Calculated properties

r2SCAN predicts that BiZr4N2S in P-6m2 has a D(EF) of 0.44 per eV per atom.
r2SCAN gives the 119Sn Mössbauer effect in BaMg4Sn8 in I4/mmm an average Mössbauer isomer shift (IS) referenced to CaSnO3 or SnO2 of 2.67 mm/s.
optB88-vdW predicts that Ta2NbIrNi2 in I4mm (remark: doubtful: it includes the strain energy of another functional's geometry) has an E_form of -0.30 eV/atom.
r2SCAN gives rubidium dysprosium double sulfate (RbDy(SO4)2) in Pnna a modulus of rigidity (G) of 23.7 GPa, a Young modulus of 59.3 GPa, a Poisson's ratio of 0.25, a calculated density of 4.43 g/cm³, a K of 35.6 GPa and a universal anisotropy index A^U of 1.8.
r2SCAN gives iron disilicide (FeSi2) in Cmce (under an applied pressure of 2 GPa) a computed bandgap energy of 0.98 eV. As measured, FeSi2 (Cmce) at ambient pressure has a band gap of 0.88 eV (thermal gap extrapolated to 0 K, intrinsic range, resistivity vs temperature).
HSE06 + SOC gives ZnInGaTe2Se2 in C2 an intrinsic electrical conductivity divided by the relaxation time at 900 K of 0.00021 ×10¹⁸ per Ω m s.
r2SCAN+rVV10 shifted to the HSE06 gap predicts that C12H14AgN7O3 in C2/c has an energy at which direct absorption first reaches 1 per micrometre of 3.29 eV, a computed onset energy in excess of the band gap Eg of 0.10 eV, an energy at which direct absorption first reaches 10 per micrometre of 3.84 eV, an α_dir(589 nm) of 0.00 per μm and a maximum theoretical PV efficiency for a 0.5-micrometer-thick absorber (direct absorption only) of 2.3 %.
r2SCAN with HSE06 band edges gives Mg(Zr) in Mg4ZrN4 in P-1 (in the growth regime where the defect forms most readily) a defect formation energy at the valence band maximum (q = -1) of 3.36 eV and a defect formation energy at the valence band maximum (q = -2) of 4.76 eV.
r2SCAN gives gamma′-tetrairon mononitride a nearest-neighbour bond length d(Fe–N) of 1.90 Å and a first-neighbor distance r(Fe–Fe) of 2.68 Å.
r2SCANh predicts that Pb3O4 in P42/mbc has a computed bandgap energy of 2.16 eV. Measurements on it find a band gap of 2.25 eV (red lead).
r2SCAN predicts that LiAg6F12 in R-3 (remark: the magnetic order is undecided) has a magnetic moment of 0.26 Bohr magnetons per atom.
r2SCAN+rVV10 shifted to the HSE06 gap gives K2TaBr2Cl4 in C2/m a computed onset energy in excess of the band gap Eg of 0.22 eV, an energy at which direct absorption first reaches 10 per micrometre of 1.57 eV, an α_dir(589 nm) of 0.37 per μm and a maximum theoretical PV efficiency for a 0.5-micrometer-thick absorber (direct absorption only) of 11.7 %.
r2SCAN with HSE06 band edges predicts that La(Ca) in β-tricalcium dinitride (remark: further charges may be stable) has a (+1/0) charge transition level above the VBM of 1.70 eV and a (+1/0) charge transition level below the CBM of 0.02 eV.
r2SCAN gives VMo2Cr in F-43m a magnetization of 0.11 T and a spin polarization at the Fermi level of -16 %.
r2SCAN+U predicts that Cs2NpB2O7 in C2/c has a magnetization of 0.056 T.
HSE06 + SOC gives holes in YP7 in P21/c a thermoelectric power (TEP) at 900 K with doping of 1e+18 per cubic centimetre of 588 μV/K, a thermoelectric power (TEP) at 900 K with doping of 1e+19 per cubic centimetre of 497 μV/K, a thermoelectric power (TEP) at 900 K with doping of 1e+20 per cubic centimetre of 301 μV/K and a thermoelectric power (TEP) at 900 K with doping of 1e+21 per cubic centimetre of 115 μV/K.
SevenNet-l3i5 (machine-learned potential) predicts that Sn3GeSi in R3m has a lowest q = 0 optical phonon frequency ν_opt (minus sign if imaginary) of 25.55 cm-1.
r2SCAN gives chalcopyrite copper aluminum selenide in I-42d an rms displacement of Cu along c at 298 K of 0.129 Å, a square root of the mean-square displacement (MSD) of Cu along an axis normal to c at 298 K of 0.130 Å, an rms displacement of Al along c at 298 K of 0.095 Å, a square root of the mean-square displacement (MSD) of Al along an axis normal to c at 298 K of 0.097 Å, an rms displacement of Se along c at 298 K of 0.096 Å and a square root of the mean-square displacement (MSD) of Se along an axis normal to c at 298 K of 0.094 Å.
PBEsol, Reuss's bound at 300 K, on the crystal relaxed again in that gives chalcopyrite CGSe a bulk modulus K of 68 GPa. In experiments on it, the bulk modulus is 71 GPa (chalcopyrite).
a learned potential, on a structure that the potential relaxed and DFT didn't predicts that Ca3LaNi6 in P-3m1 has a V_MLIP (MLIP-relaxed geometry, not DFT-relaxed) of 22.45 Å^3/atom, a formation energy from a machine-learning potential on its own relaxed structure without DFT relaxation of -0.132 eV/atom and a ΔE_MLIP vs. competing phases (MLIP-relaxed, not DFT-relaxed) of 60 meV/atom.
DD-RSH-CAM predicts that W(Ta) in LiTa3O8 in C2/c (on the 8f position with (x, y, z) = (0.24, 0.09, 0.75)) has a (+1/0) charge transition level above the VBM of 4.42 eV, a (+1/0) charge transition level below the CBM of 1.66 eV, a (0/-1) charge transition level above the VBM of 4.86 eV, a (0/-1) charge transition level below the CBM of 1.22 eV, a (-1/-2) charge transition level above the VBM of 5.37 eV and a (-1/-2) charge transition level below the CBM of 0.71 eV.
r2SCAN+rVV10 gives LiTlPbI4 in P21/m a mean Bader charge on lithium atoms of 0.88 e, a mean Bader charge on thallium atoms of 0.64 e, a mean Bader charge on lead atoms of 1.05 e and a mean Bader charge on iodine atoms of -0.64 e.
HISS gives FeRhPt4 in Amm2 a DOS within ~0.2 eV of EF of 0.288 states/eV per atom, an electron spin polarization in an energy window around EF of -32.27 % and a maximum spin magnetic moment on a single atom of 3.743 μB.
PET-OMat-S (machine-learned potential) predicts that Ti3NiRh2 in P4/mmm has a bulk modulus K of 174 GPa.